* barium scandium hafnium oxide Ba3ScHf2O9 in P-3m1: r2SCAN mean field temperature 108 K, Curie Weiss temperature 108 K, magnon bandwidth 744 meV
* MnH2Cl2 in C2/m: r2SCAN+U+rVV10 mean field temperature 11 K, Curie Weiss temperature 11 K
* LaCo2Si in Cmcm: r2SCAN mean field temperature 1180 K, Curie Weiss temperature 765 K, magnon bandwidth 1240 meV
* Bi2FeO(SeO3)2Cl3 in P21/m: r2SCAN+U+rVV10 mean field temperature 205 K, Curie Weiss temperature -213 K
* intermetallic Ti2RhAu in P4/mmm: r2SCAN mean field temperature 339 K, magnon bandwidth 519 meV